Simulation summary

Compound  Symmetry  Method  Remark  Result
In5As3Se3  Pmm2  r²SCAN + spin-orbit coupling  The undoped crystal's own electrons and holes change the coefficient by 10 μV/K or more up to 10¹⁹ per cm³ at 600 K and up to 10¹⁹ at 900 K, and the second set's often at heavier doping and lower temperature too. Those values, of which some even have their sign reversed, hang on the gap, and on giving electrons and holes the same relaxation time. r2SCAN usually makes a gap too narrow. HSE06 gives these bands a gap of 0.85 eV  intrinsic conductivity normalised by the relaxation time τ at room temperature 0.00062 ×10¹⁸ per Ω m s; intrinsic conductivity normalised by the relaxation time τ at 600 K 0.087 ×10¹⁸ per Ω m s; intrinsic conductivity normalised by the relaxation time τ at 900 K 0.52 ×10¹⁸ per Ω m s
ordered AgTe0.5S0.5  Cmc21  HSE06 + spin-orbit coupling  -  intrinsic conductivity normalised by the relaxation time τ at room temperature 7.1 ×10¹⁸ per Ω m s; intrinsic conductivity normalised by the relaxation time τ at 600 K 9.4 ×10¹⁸ per Ω m s; intrinsic conductivity normalised by the relaxation time τ at 900 K 13 ×10¹⁸ per Ω m s
Sc4Se5S  C2/m  HSE06 + spin-orbit coupling  -  smallest principal value of intrinsic σ/τ at room temperature 0.00052 ×10¹⁸ per Ω m s; smallest principal value of intrinsic σ/τ at 600 K 0.057 ×10¹⁸ per Ω m s; smallest principal value of intrinsic σ/τ at 900 K 0.31 ×10¹⁸ per Ω m s
K2Ni3S4  Fddd  r²SCAN + spin-orbit coupling  The undoped crystal's own electrons and holes change the coefficient by 10 μV/K or more up to 10¹⁸ per cm³ at 600 K and up to 10¹⁹ at 900 K, and the second set's often at heavier doping and lower temperature too. Those values, of which some even have their sign reversed, hang on the gap, and on giving electrons and holes the same relaxation time. r2SCAN usually makes a gap too narrow. HSE06 gives these bands a gap of 2.20 eV  intrinsic conductivity normalised by the relaxation time τ at 600 K 0.0016 ×10¹⁸ per Ω m s; intrinsic conductivity normalised by the relaxation time τ at 900 K 0.054 ×10¹⁸ per Ω m s
LiBa2Si3  Fddd  r²SCAN + spin-orbit coupling  The undoped crystal's own electrons and holes change the coefficient by 10 μV/K or more up to 10¹⁹ per cm³ at 300 K, up to 10²⁰ at 600 K and up to 10²¹ at 900 K, and the second set's often at heavier doping and lower temperature too. Those values, of which some even have their sign reversed, hang on the gap, and on giving electrons and holes the same relaxation time. r2SCAN usually makes a gap too narrow. HSE06 gives these bands a gap of 0.34 eV  undoped conductivity σ along lattice vector a divided by scattering time τ at room temperature 0.057 ×10¹⁸ per Ω m s; undoped conductivity σ along lattice vector a divided by scattering time τ at 600 K 1.0 ×10¹⁸ per Ω m s; undoped conductivity σ along lattice vector a divided by scattering time τ at 900 K 3.0 ×10¹⁸ per Ω m s; intrinsic electrical conductivity in the b direction divided by the relaxation time at room temperature 0.069 ×10¹⁸ per Ω m s; intrinsic electrical conductivity in the b direction divided by the relaxation time at 600 K 1.5 ×10¹⁸ per Ω m s; intrinsic electrical conductivity in the b direction divided by the relaxation time at 900 K 4.5 ×10¹⁸ per Ω m s
Y2AgP2O  C2/m  r²SCAN + spin-orbit coupling  The undoped crystal's own electrons and holes change the coefficient by 10 μV/K or more up to 10¹⁹ per cm³ at 300 K, up to 10²⁰ at 600 K and up to 10²⁰ at 900 K, and the second set's often at heavier doping and lower temperature too. Those values, of which some even have their sign reversed, hang on the gap, and on giving electrons and holes the same relaxation time. r2SCAN usually makes a gap too narrow. HSE06 gives these bands a gap of 0.35 eV  smallest principal value of intrinsic σ/τ at room temperature 0.15 ×10¹⁸ per Ω m s; smallest principal value of intrinsic σ/τ at 600 K 1.1 ×10¹⁸ per Ω m s; smallest principal value of intrinsic σ/τ at 900 K 2.6 ×10¹⁸ per Ω m s
BaAl2Ge2  Pnma  HSE06 + spin-orbit coupling  -  intrinsic c-axis conductivity normalised by the relaxation time τ at room temperature 2.7 ×10¹⁸ per Ω m s; intrinsic c-axis conductivity normalised by the relaxation time τ at 600 K 4.3 ×10¹⁸ per Ω m s; intrinsic c-axis conductivity normalised by the relaxation time τ at 900 K 6.5 ×10¹⁸ per Ω m s
Ag2InF5  Cmcm  r²SCAN + spin-orbit coupling  The undoped crystal's own electrons and holes change the coefficient by 10 μV/K or more up to 10¹⁸ per cm³ at 900 K, and the second set's often at heavier doping and lower temperature too. Those values hang on the gap, and on giving electrons and holes the same relaxation time. r2SCAN usually makes a gap too narrow. HSE06 gives these bands a gap of 2.95 eV; The holes are so heavy that they may hop rather than move in bands, which the calculation assumes  intrinsic conductivity normalised by the relaxation time τ at 900 K 0.0012 ×10¹⁸ per Ω m s
ordered Sn0.5Ge0.5Te  Pnma  HSE06 + spin-orbit coupling  -  intrinsic electrical conductivity in the b direction divided by the relaxation time at room temperature 0.00029 ×10¹⁸ per Ω m s; intrinsic electrical conductivity in the b direction divided by the relaxation time at 600 K 0.077 ×10¹⁸ per Ω m s; intrinsic electrical conductivity in the b direction divided by the relaxation time at 900 K 0.66 ×10¹⁸ per Ω m s
Cu2HgGeTe2S2  Fmm2  r²SCAN + spin-orbit coupling  The undoped crystal's own electrons and holes change the coefficient by 10 μV/K or more up to 10²⁰ per cm³ at 300 K, up to 10²⁰ at 600 K and up to 10²¹ at 900 K, and the second set's often at heavier doping and lower temperature too. Those values, of which some even have their sign reversed, hang on the overlap, and on giving electrons and holes the same relaxation time. r2SCAN can close a real gap. HSE06 gives these bands a gap of 0.40 eV  intrinsic c-axis conductivity normalised by the relaxation time τ at room temperature 1.4 ×10¹⁸ per Ω m s; intrinsic c-axis conductivity normalised by the relaxation time τ at 600 K 2.8 ×10¹⁸ per Ω m s; intrinsic c-axis conductivity normalised by the relaxation time τ at 900 K 5.0 ×10¹⁸ per Ω m s
Ba2LaAg5S6  C2/m  r²SCAN + spin-orbit coupling  -  intrinsic conductivity normalised by the relaxation time τ at 900 K 0.00016 ×10¹⁸ per Ω m s
2H-CuInO2  P63/mmc  r²SCAN + spin-orbit coupling  The undoped crystal's own electrons and holes change the coefficient by 10 μV/K or more up to 10¹⁹ per cm³ at 600 K and up to 10²⁰ at 900 K, and the second set's often at heavier doping and lower temperature too. Those values, of which some even have their sign reversed, hang on the gap, and on giving electrons and holes the same relaxation time. r2SCAN usually makes a gap too narrow. HSE06 gives these bands a gap of 1.68 eV  intrinsic conductivity normalised by the relaxation time τ at 600 K 0.025 ×10¹⁸ per Ω m s; intrinsic conductivity normalised by the relaxation time τ at 900 K 0.36 ×10¹⁸ per Ω m s
RuGa3  P42/mnm  HSE06 + spin-orbit coupling  -  intrinsic conductivity normalised by the relaxation time τ at 600 K 0.0037 ×10¹⁸ per Ω m s; intrinsic conductivity normalised by the relaxation time τ at 900 K 0.092 ×10¹⁸ per Ω m s
Sr2Pd3P3  Immm  r²SCAN + spin-orbit coupling  The undoped crystal's own electrons and holes change the coefficient by 10 μV/K or more up to 10²¹ per cm³ at 300 K, up to 10²¹ at 600 K and up to 10²¹ at 900 K, and the second set's often at heavier doping and lower temperature too. Those values, of which some even have their sign reversed, hang on the overlap, and on giving electrons and holes the same relaxation time. r2SCAN can close a real gap  undoped conductivity σ along lattice vector a divided by scattering time τ at room temperature 260 ×10¹⁸ per Ω m s; undoped conductivity σ along lattice vector a divided by scattering time τ at 600 K 260 ×10¹⁸ per Ω m s; undoped conductivity σ along lattice vector a divided by scattering time τ at 900 K 260 ×10¹⁸ per Ω m s; intrinsic electrical conductivity in the b direction divided by the relaxation time at room temperature 230 ×10¹⁸ per Ω m s; intrinsic electrical conductivity in the b direction divided by the relaxation time at 600 K 230 ×10¹⁸ per Ω m s; intrinsic electrical conductivity in the b direction divided by the relaxation time at 900 K 230 ×10¹⁸ per Ω m s
RuPSe  P21/c  r²SCAN + spin-orbit coupling  The undoped crystal's own electrons and holes change the coefficient by 10 μV/K or more up to 10¹⁹ per cm³ at 600 K and up to 10²⁰ at 900 K, and the second set's often at heavier doping and lower temperature too. Those values hang on the gap, and on giving electrons and holes the same relaxation time. r2SCAN usually makes a gap too narrow. HSE06 gives these bands a gap of 0.81 eV  intrinsic electrical conductivity in the most conductive direction divided by the relaxation time at room temperature 0.0064 ×10¹⁸ per Ω m s; intrinsic electrical conductivity in the most conductive direction divided by the relaxation time at 600 K 0.44 ×10¹⁸ per Ω m s; intrinsic electrical conductivity in the most conductive direction divided by the relaxation time at 900 K 2.3 ×10¹⁸ per Ω m s; undoped electrical conductivity over relaxation time along the second principal axis at room temperature 0.0023 ×10¹⁸ per Ω m s; undoped electrical conductivity over relaxation time along the second principal axis at 600 K 0.15 ×10¹⁸ per Ω m s; undoped electrical conductivity over relaxation time along the second principal axis at 900 K 0.75 ×10¹⁸ per Ω m s
YSbSe3  P21/m  r²SCAN + spin-orbit coupling  The undoped crystal's own electrons and holes change the coefficient by 10 μV/K or more up to 10¹⁸ per cm³ at 900 K, and the second set's often at heavier doping and lower temperature too. Those values hang on the gap, and on giving electrons and holes the same relaxation time. r2SCAN usually makes a gap too narrow. HSE06 gives these bands a gap of 1.27 eV  intrinsic conductivity normalised by the relaxation time τ at 600 K 0.00031 ×10¹⁸ per Ω m s; intrinsic conductivity normalised by the relaxation time τ at 900 K 0.014 ×10¹⁸ per Ω m s
OsSi2  C2/m  r²SCAN + spin-orbit coupling  The undoped crystal's own electrons and holes change the coefficient by 10 μV/K or more up to 10²⁰ per cm³ at 300 K, up to 10²⁰ at 600 K and up to 10²¹ at 900 K, and the second set's often at heavier doping and lower temperature too. Those values hang on the overlap, and on giving electrons and holes the same relaxation time. HSE06 gives these bands a gap of 0.24 eV  intrinsic electrical conductivity in the most conductive direction divided by the relaxation time at room temperature 31 ×10¹⁸ per Ω m s; intrinsic electrical conductivity in the most conductive direction divided by the relaxation time at 600 K 42 ×10¹⁸ per Ω m s; intrinsic electrical conductivity in the most conductive direction divided by the relaxation time at 900 K 55 ×10¹⁸ per Ω m s; undoped electrical conductivity over relaxation time along the second principal axis at room temperature 12 ×10¹⁸ per Ω m s; undoped electrical conductivity over relaxation time along the second principal axis at 600 K 17 ×10¹⁸ per Ω m s; undoped electrical conductivity over relaxation time along the second principal axis at 900 K 23 ×10¹⁸ per Ω m s
BaYCuSe3  Cmcm  HSE06 + spin-orbit coupling  -  undoped conductivity σ along lattice vector a divided by scattering time τ at 900 K 0.00019 ×10¹⁸ per Ω m s; intrinsic electrical conductivity in the b direction divided by the relaxation time at 900 K 9.1e-05 ×10¹⁸ per Ω m s; intrinsic c-axis conductivity normalised by the relaxation time τ at 900 K 9.6e-05 ×10¹⁸ per Ω m s
MgCdSi2As4  I-4  HSE06 + spin-orbit coupling  -  intrinsic conductivity normalised by the relaxation time τ at 900 K 5.5e-05 ×10¹⁸ per Ω m s
In4GeS3  I4/mmm  r²SCAN + spin-orbit coupling  The undoped crystal's own electrons and holes change the coefficient by 10 μV/K or more up to 10²¹ per cm³ at 300 K, up to 10²¹ at 600 K and up to 10²¹ at 900 K, and the second set's often at heavier doping and lower temperature too. Those values, of which some even have their sign reversed, hang on the overlap, and on giving electrons and holes the same relaxation time. r2SCAN can close a real gap. HSE06 gives these bands no gap  undoped conductivity σ along lattice vector a divided by scattering time τ at room temperature 590 ×10¹⁸ per Ω m s; undoped conductivity σ along lattice vector a divided by scattering time τ at 600 K 580 ×10¹⁸ per Ω m s; undoped conductivity σ along lattice vector a divided by scattering time τ at 900 K 570 ×10¹⁸ per Ω m s; intrinsic c-axis conductivity normalised by the relaxation time τ at room temperature 330 ×10¹⁸ per Ω m s; intrinsic c-axis conductivity normalised by the relaxation time τ at 600 K 330 ×10¹⁸ per Ω m s; intrinsic c-axis conductivity normalised by the relaxation time τ at 900 K 330 ×10¹⁸ per Ω m s
B31 rhodium silicide  -  r²SCAN + spin-orbit coupling  The undoped crystal's own electrons and holes change the coefficient by 10 μV/K or more up to 10²¹ per cm³ at 300 K, up to 10²¹ at 600 K and up to 10²¹ at 900 K, and the second set's often at heavier doping and lower temperature too. Those values, of which some even have their sign reversed, hang on the overlap, and on giving electrons and holes the same relaxation time. HSE06 gives these bands no gap  intrinsic c-axis conductivity normalised by the relaxation time τ at room temperature 93 ×10¹⁸ per Ω m s; intrinsic c-axis conductivity normalised by the relaxation time τ at 600 K 93 ×10¹⁸ per Ω m s; intrinsic c-axis conductivity normalised by the relaxation time τ at 900 K 94 ×10¹⁸ per Ω m s
marcasite-type osmium ditelluride  -  HSE06 + spin-orbit coupling  -  intrinsic conductivity normalised by the relaxation time τ at 600 K 0.00017 ×10¹⁸ per Ω m s; intrinsic conductivity normalised by the relaxation time τ at 900 K 0.0099 ×10¹⁸ per Ω m s
BiAuOS  C2/m  r²SCAN + spin-orbit coupling  The undoped crystal's own electrons and holes change the coefficient by 10 μV/K or more up to 10²⁰ per cm³ at 300 K, up to 10²⁰ at 600 K and up to 10²⁰ at 900 K, and the second set's often at heavier doping and lower temperature too. Those values hang on the overlap, and on giving electrons and holes the same relaxation time. r2SCAN can close a real gap. HSE06 gives these bands a gap of 0.03 eV  intrinsic conductivity normalised by the relaxation time τ at room temperature 12 ×10¹⁸ per Ω m s; intrinsic conductivity normalised by the relaxation time τ at 600 K 14 ×10¹⁸ per Ω m s; intrinsic conductivity normalised by the relaxation time τ at 900 K 17 ×10¹⁸ per Ω m s
bismuth selenide  C2/m  HSE06 + spin-orbit coupling  -  intrinsic conductivity normalised by the relaxation time τ at room temperature 3.7e-05 ×10¹⁸ per Ω m s; intrinsic conductivity normalised by the relaxation time τ at 600 K 0.026 ×10¹⁸ per Ω m s; intrinsic conductivity normalised by the relaxation time τ at 900 K 0.29 ×10¹⁸ per Ω m s
hexagonal WSi2  P6222  HSE06 + spin-orbit coupling  -  intrinsic conductivity normalised by the relaxation time τ at room temperature 0.0012 ×10¹⁸ per Ω m s; intrinsic conductivity normalised by the relaxation time τ at 600 K 0.18 ×10¹⁸ per Ω m s; intrinsic conductivity normalised by the relaxation time τ at 900 K 1.3 ×10¹⁸ per Ω m s
Hg3AsS4Cl  P63mc  r²SCAN + spin-orbit coupling  -  intrinsic conductivity normalised by the relaxation time τ at 900 K 0.00023 ×10¹⁸ per Ω m s
HgZn2Te3  Cc  HSE06 + spin-orbit coupling  -  intrinsic electrical conductivity in the most conductive direction divided by the relaxation time at 600 K 4.7e-05 ×10¹⁸ per Ω m s; intrinsic electrical conductivity in the most conductive direction divided by the relaxation time at 900 K 0.0035 ×10¹⁸ per Ω m s; undoped electrical conductivity over relaxation time along the second principal axis at 600 K 4.5e-05 ×10¹⁸ per Ω m s; undoped electrical conductivity over relaxation time along the second principal axis at 900 K 0.0033 ×10¹⁸ per Ω m s; smallest principal value of intrinsic σ/τ at 600 K 4.4e-05 ×10¹⁸ per Ω m s; smallest principal value of intrinsic σ/τ at 900 K 0.0032 ×10¹⁸ per Ω m s
NbRuP  Pnma  HSE06 + spin-orbit coupling  -  undoped conductivity σ along lattice vector a divided by scattering time τ at room temperature 91 ×10¹⁸ per Ω m s; undoped conductivity σ along lattice vector a divided by scattering time τ at 600 K 91 ×10¹⁸ per Ω m s; undoped conductivity σ along lattice vector a divided by scattering time τ at 900 K 92 ×10¹⁸ per Ω m s; intrinsic electrical conductivity in the b direction divided by the relaxation time at room temperature 100 ×10¹⁸ per Ω m s; intrinsic electrical conductivity in the b direction divided by the relaxation time at 600 K 100 ×10¹⁸ per Ω m s; intrinsic electrical conductivity in the b direction divided by the relaxation time at 900 K 100 ×10¹⁸ per Ω m s
La3AgO6  P2/m  r²SCAN + spin-orbit coupling  The undoped crystal's own electrons and holes change the coefficient by 10 μV/K or more up to 10¹⁸ per cm³ at 900 K, and the second set's often at heavier doping and lower temperature too. Those values hang on the gap, and on giving electrons and holes the same relaxation time. r2SCAN usually makes a gap too narrow. HSE06 gives these bands a gap of 2.47 eV  intrinsic conductivity normalised by the relaxation time τ at 900 K 0.0017 ×10¹⁸ per Ω m s
La2PdS3  C2/c  HSE06 + spin-orbit coupling  -  intrinsic conductivity normalised by the relaxation time τ at 900 K 0.00023 ×10¹⁸ per Ω m s
rhodium triphosphide  Im-3  r²SCAN + spin-orbit coupling  The undoped crystal's own electrons and holes change the coefficient by 10 μV/K or more up to 10²⁰ per cm³ at 300 K, up to 10²⁰ at 600 K and up to 10²⁰ at 900 K, and the second set's often at heavier doping and lower temperature too. Those values, of which some even have their sign reversed, hang on the overlap, and on giving electrons and holes the same relaxation time. r2SCAN can close a real gap. HSE06 gives these bands no gap  intrinsic conductivity normalised by the relaxation time τ at room temperature 15 ×10¹⁸ per Ω m s; intrinsic conductivity normalised by the relaxation time τ at 600 K 17 ×10¹⁸ per Ω m s; intrinsic conductivity normalised by the relaxation time τ at 900 K 20 ×10¹⁸ per Ω m s
SrInAlTe4  P4/nbm  HSE06 + spin-orbit coupling  -  undoped conductivity σ along lattice vector a divided by scattering time τ at 900 K 0.0021 ×10¹⁸ per Ω m s; intrinsic c-axis conductivity normalised by the relaxation time τ at 900 K 0.0048 ×10¹⁸ per Ω m s